{"compound": "C12H8Br2O2S", "space_group": "C2/c, #15", "method": "r²SCAN+rVV10", "field gradient Vzz (O) [×10²¹ V/m²]": 11.9, "field gradient's asymmetry (O)": 0.22, "quadrupole coupling size (O) [MHz]": 7.36, "highest NQR line (O) [MHz]": 2.19, "field gradient Vzz (S) [×10²¹ V/m²]": -0.83, "field gradient's asymmetry (S)": 0.97}
{"compound": "ZrNi2Ir", "space_group": "Pmmn", "method": "r²SCAN", "states at Fermi level with spin-orbit coupling [per eV per atom]": 0.69, "cohesive energy with spin-orbit coupling [eV/atom]": 5.80}
{"compound": "ZrTaMoIr", "space_group": "F-43m, #216", "method": "r²SCAN", "wavelength (dip in reflectance) [nm]": 570, "reflectance (dip in reflectance) [%]": 54}
{"compound": "orthorhombic barium cerate", "space_group": "Pnma, #62", "method": "r²SCAN", "hole Frohlich coupling": 3.41, "hole polaron binding [meV]": 218, "hole polaron mass [m_e]": 3.8, "mean longitudinal polar phonon [meV]": 61}
{"compound": "WZn7", "space_group": "Fm-3m, #225", "method": "rSCAN", "density of states within about 0.2 eV of the Fermi level [states/eV per atom]": 0.240}
{"compound": "Ca3Au2Ga7", "space_group": "R-3m, #166", "method": "r²SCAN", "interband ε2 (0.5 eV)": 91, "interband ε2 (0.75 eV)": 54, "interband ε2 (1 eV)": 35, "interband ε2 (1.25 eV)": 34, "interband ε2 (1.5 eV)": 31, "interband ε2 (2 eV)": 22}
{"compound": "ordered TiS0.5Se0.5Te", "space_group": "P3m1, #156", "system": "-1.2% (0001) biaxial strain", "method": "rVV10", "volume [Å³/atom]": 24}
{"compound": "HgCrMoF6", "space_group": "P-31c, #163", "method": "r²SCAN+U", "energy above hull [meV/atom]": 147, "density [g/cm³]": 3.91, "formation energy with spin-orbit coupling [eV/atom]": -2.443}
{"compound": "Y2Zr2N3", "space_group": "R-3m, #166", "method": "r²SCAN", "formation energy [eV/atom]": -1.7}
{"compound": "ScZr", "space_group": "Pnma, #62", "method": "r²SCAN", "elastic constant (C44) [GPa]": 39.6, "elastic constant (C55) [GPa]": 47.7, "elastic constant (C66) [GPa]": 38.3}
{"compound": "2H-aluminum nitride", "system": "Ga_Al–Mg_Al complex", "method": "HSE", "net spin moment (charge 0) [μB]": 1, "net spin moment (charge -1) [μB]": 0}
{"compound": "TiSn4Ge3O12", "space_group": "R-3, #148", "method": "a fit to the RPA's screening (on r²SCAN's bands)", "inverse range of the screening [Å⁻¹]": 1.26}
{"compound": "SrGe4O9", "space_group": "P321, #150", "method": "r²SCAN", "formation energy [eV/atom]": -2.1}
{"compound": "BiOBr/WSi2N4 van der Waals heterostructure", "method": "r²SCAN+rVV10 with HSE06 band edges", "remark": "this method failed a lab check: barrier for holes", "hole barrier from the lower sheet into the upper [eV]": 2.28}
{"compound": "As2WTe3", "space_group": "P-3m1, #164", "system": "using the As2SbTe3 cell parameters", "method": "r²SCAN+rVV10", "computed band gap [eV]": 0.0}
{"compound": "La4CeTh3N8", "space_group": "R-3m, #166", "method": "r²SCAN", "states at the Fermi level per eV per atom of its element (N 2p)": 0.051}